Computed values

InNbTaC (P-6m2) / r2SCAN+SOC / density of states within about 0.2 eV of the Fermi level 0.411 states/eV per atom